MACE-MPA-0 (machine-learned potential) predicts that Sr3Y4O9 [R3] has a Voigt–Reuss–Hill shear modulus of 47.13 GPa, a VRH Young's modulus of 123.3 GPa, an elastic modulus C11 of 186.4 GPa, an elastic modulus C12 of 88.99 GPa, an elastic modulus C13 of 51.41 GPa and an elastic modulus C33 of 207.5 GPa.

r2SCAN meta-GGA gives Ba2EuV2O8 [R-3m] a hull distance of 37 meV atom⁻¹, a cohesion energy of 6.05 eV/atom and a mass density of 5.48 g/cm3.